tetragonal copper nickel oxide CuNi4O5 [No. 87] / r2SCAN+rVV10 / density 6.97 g/cm³ / cohesive energy 4.89 eV/atom
tetragonal intermetallic Ru2GaAl2 [No. 107] / DFT (r2SCAN) / density 7.98 g/cm³ / energy above competing phases 15 meV/atom / cohesive energy 5.17 eV/atom / states at Fermi level 0.25 per eV per atom
tetragonal intermetallic Zr2Ag [No. 139] / DFT (PBEsol) / density 7.81 g/cm³ / states at Fermi level 0.64 per eV per atom
rhombohedral barium uranium oxide Ba3UO6 [No. 148] / DFT (r2SCAN) / density 6.13 g/cm³ / energy above competing phases 15 meV/atom / cohesive energy 6.14 eV/atom
D022 TaAl3 [No. 139] / DFT (PBEsol) / density 6.978 g/cm³ / mean distance to the nearest neighbour 2.708 Å / lattice constant a 3.829 Å / lattice constant c 8.500 Å / mean distance from the Ta site to its 12 nearest neighbours 2.810 Å; vs expt.: density = 7.02 g/cm³ (298 K), a = 3.85 Å (TiAl3 type (DO22))
monoclinic MgNbC2O5 [No. 12] / r2SCAN+rVV10 / density 3.09 g/cm³ / energy above competing phases 261 meV/atom / cohesive energy 6.26 eV/atom
monoclinic rubidium arsenide Rb3As7 [No. 9] / r2SCAN+rVV10 / density 3.93 g/cm³ / cohesive energy 2.82 eV/atom
monoclinic V2O3(OH) [No. 6] / r2SCAN+rVV10 / density 4.51 g/cm³ / energy above competing phases 16 meV/atom / cohesive energy 5.73 eV/atom / states at Fermi level 0.32 per eV per atom
tetragonal potassium lithium oxide KLiO [No. 129] / r2SCAN+U / density 1.94 g/cm³ / energy above competing phases 148 meV/atom
hexagonal thallium antimonide Tl2Sb [No. 189], spin-restricted / DFT (r2SCAN) / density 9.21 g/cm³ / cohesive energy 2.24 eV/atom / states at Fermi level 0.315 per eV per atom
half-Heusler LuPtSb [F-43m] / r2SCAN+rVV10 / density 12.08 g/cm³ / energy above competing phases -207 meV/atom / cohesive energy 5.80 eV/atom
hexagonal intermetallic ScRh2Be3 [No. 191] / DFT (r2SCAN) / density 6.03 g/cm³ / energy above competing phases 120 meV/atom / cohesive energy 4.97 eV/atom / states at Fermi level 0.41 per eV per atom
tetragonal strontium copper tungsten oxide Sr2CuWO6 [No. 87] / DFT (PBE) / density 6.73 g/cm³ / energy above competing phases 57 meV/atom / cohesive energy 5.63 eV/atom
GaAlSb2Se6 [Pmn21] / r2SCAN+D3 / density 5.21 g/cm³
CdI2-type FeI2 / r2SCAN+U+rVV10 / density 5.31 g/cm³ / energy above competing phases -197 meV/atom; vs expt.: density = 5315 kg/m³ (hexagonal, 298 K)
trigonal barium nickel manganese oxide BaNi2MnO6 [No. 149] / DFT (r2SCAN) / density 5.17 g/cm³ / cohesive energy 4.99 eV/atom
tetragonal AcBi2O4I [No. 123] / r2SCAN+rVV10 / density 8.69 g/cm³ / cohesive energy 4.80 eV/atom
FeVF6 [R-3] / r2SCAN+U / density 3.67 g/cm³ / energy above competing phases 1 meV/atom
ZrBr2 [P63/mmc] / r2SCAN+rVV10 / density 5.59 g/cm³ / energy above competing phases -64 meV/atom / cohesive energy 4.50 eV/atom; vs expt.: ZrBr2 (phase not stated): density = 5 g/cm³
Cs2V4O9 [I-42d] / r2SCAN+U / density 4.03 g/cm³
orthorhombic gallium niobium oxide GaNbO4 [No. 18] / DFT (r2SCAN) / density 5.84 g/cm³ / cohesive energy 5.94 eV/atom
hexagonal intermetallic NpGa2 [No. 194] / DFT (r2SCAN) / density 9.60 g/cm³ / energy above competing phases 8 meV/atom / cohesive energy 3.89 eV/atom / states at Fermi level 0.44 per eV per atom
triclinic CdGe2P2 [No. 1] / DFT (r2SCAN) / density 4.70 g/cm³ / energy above competing phases 21 meV/atom / cohesive energy 3.24 eV/atom
orthorhombic tin oxide SnO [No. 63] / DFT (PBE) / density 5.62 g/cm³ / energy above competing phases 154 meV/atom / cohesive energy 4.25 eV/atom; vs expt.: SnO (P4/nmm): cohesive energy = 837.1 kJ/mol (enthalpy of atomisation at 298.15 K); SnO (tetragonal, P4/nmm): density = 6.45 g/cm³ (298 K)
cubic intermetallic LiAu2Zn [No. 225] / DFT (r2SCAN) / density 12.81 g/cm³ / cohesive energy 2.90 eV/atom / states at Fermi level 0.25 per eV per atom
monoclinic CuCoO(PO4) [No. 15] / r2SCAN+U / density 4.50 g/cm³
tetragonal potassium lithium zinc sulfide KLiZnS2 [No. 119] / r2SCAN+rVV10 / density 2.91 g/cm³ / energy above competing phases -33 meV/atom / cohesive energy 3.40 eV/atom
orthorhombic osmium sulfide OsS2 [No. 58] / DFT (PBE) / density 8.92 g/cm³ / energy above competing phases 22 meV/atom / cohesive energy 5.19 eV/atom; vs expt.: OsS2 (Pa-3): cohesive energy = 5.11 eV per atom (heats of formation); OsS2 (erlichmanite (pyrite type), Pa-3): density = 9.59 g/cm³ (calculated from X-ray cell)
CaNiGe [Pnma] / DFT (PBEsol) / density 5.46 g/cm³ / states at Fermi level 0.64 per eV per atom
monoclinic sodium manganese fluoride NaMnF4 [No. 14] / r2SCAN+U+rVV10 / density 3.37 g/cm³ / energy above competing phases -25 meV/atom
tetragonal intermetallic LaRh4In4 [No. 139] / DFT (r2SCAN) / density 9.55 g/cm³ / cohesive energy 4.50 eV/atom / states at Fermi level 0.48 per eV per atom
monoclinic Mn(OH)3 [No. 9] / r2SCAN+rVV10 / density 3.29 g/cm³ / states at Fermi level 0.034 per eV per atom